{"formula": "NaCl-type BaS", "xc": "GGA-PBEsol", "unit cell volume [Å³]": 253.8, "number of atoms in the cell": 8}
{"formula": "V9Co4NiSi8", "sg": "Immm", "xc": "GGA-PBE", "unit cell volume [Å³]": 555.3, "number of atoms in the cell": 44}